- CaIrPdSi2 (space group I-4m2, tetragonal): DFT (r2SCAN) calculated bandgap energy 0.00 eV
- Mn2MoO6 (space group C2/c, monoclinic): r²SCAN+U calculated bandgap energy 1.44 eV
- Sc4SiPS2, slab model of the (100) surface, ca. 10 Å thick, outermost scandium exchanged for lutetium: DFT (PBEsol) calculated bandgap energy 0.00 eV
- U4Te3O4 (space group I4/mmm, tetragonal), +4.5% strain along the [001] axis, no transverse cell relaxation: hybrid DFT (HSE06) (remark: doubtful) calculated bandgap energy 0.00 eV
- CoTeBr (space group C2/m, monoclinic), isolated sheet, 1 ML: hybrid DFT (HSE06) calculated bandgap energy 1.88 eV
- TlGeF3 (space group P1, triclinic): hybrid DFT (HSE06) calculated bandgap energy 4.28 eV
- K4IrH6 (space group Im-3m): DFT (r2SCAN) calculated bandgap energy 0.00 eV
- AuAlO2 (space group P6_3/mmc, hexagonal), keeping the AuRhO2 lattice: DFT (LDA) calculated bandgap energy 0.71 eV
- GdScO2 (space group R-3m, rhombohedral): DFT (r2SCAN) calculated bandgap energy 0.00 eV
- C8H10Br2N6Zn (space group P-1, triclinic): hybrid DFT (HSE06) calculated bandgap energy 3.80 eV
- AgCuGa4 (space group P4/mmm): HSE12s calculated bandgap energy 0.00 eV
- Hf3C2N (space group P-3m1, trigonal), (10-10) slab, t_film = 5.6 Å: hybrid DFT (HSE06) calculated bandgap energy 0.00 eV
- Cs2Cd2PBi (space group P4mm, tetragonal), keeping the Cs2Cd2AsBi lattice: HSE12 (remark: doubtful) calculated bandgap energy 0.55 eV
- Y2FePt4Ge3 (space group P-4m2, tetragonal): hybrid DFT (HSE06) calculated bandgap energy 0.00 eV
- V10Si6C (space group P-31m), on the lattice of Mo10Si6C: DFT (r2SCAN) calculated bandgap energy 0.00 eV
- Hf3MoAl8 (space group R3m, rhombohedral): DFT (r2SCAN) calculated bandgap energy 0.00 eV
- SrN6 (space group P2_1/m, monoclinic), +1% [100] uniaxial strain: hybrid DFT (HSE06) calculated bandgap energy 5.19 eV
- magnesium boron nitride (space group P4/mmm, tetragonal), under biaxial strain of +1.5% in the (100) plane: M11 calculated bandgap energy 6.23 eV
- La3Cu4Ga4 (space group I-43m, cubic): DFT (PBEsol) calculated bandgap energy 0.00 eV
- KScIn2Br6 (space group R3, rhombohedral), P = 3 GPa: AM05 calculated bandgap energy 2.46 eV
- NaLiSnO3 (space group C2/m, monoclinic): hybrid DFT (HSE06) calculated bandgap energy 4.77 eV
- NbSnSeTe3 (space group P3m1): hybrid DFT (HSE06) calculated bandgap energy 0.00 eV
- Ni7Hg (space group Fm-3m, cubic): hybrid DFT (HSE06) calculated bandgap energy 0.00 eV
- V2In (space group I4/mmm, tetragonal): DFT (LDA) calculated bandgap energy 0.00 eV
- BaNdAuSe2S (space group Cmcm, orthorhombic): hybrid DFT (HSE06) (remark: 4f levels left out) calculated bandgap energy 1.89 eV
- Mn2O3F (space group Imma): hybrid DFT (HSE06) calculated bandgap energy 1.57 eV
- SrMg2Ga2N4 (space group P4/m, tetragonal): DD-RSH-CAM with spin-orbit coupling calculated bandgap energy 3.32 eV
- PbTi(PO4)2 (space group C2/c, monoclinic): hybrid DFT (HSE06) calculated bandgap energy 4.24 eV
- BiCuIrO5 (space group Cc, monoclinic): hybrid DFT (HSE06) calculated bandgap energy 0.87 eV
- BaSr3Co2Pd2N2 (space group Fmmm), +1% biaxial strain in the (010) plane: hybrid DFT (HSE06) calculated bandgap energy 0.00 eV
- Al3O3(PO4) (space group R3m, rhombohedral): GW (G₀W₀@r²SCAN) calculated bandgap energy 8.98 eV
- NaLiV2O6 (space group C2/c, monoclinic): hybrid DFT (HSE06) calculated bandgap energy 4.72 eV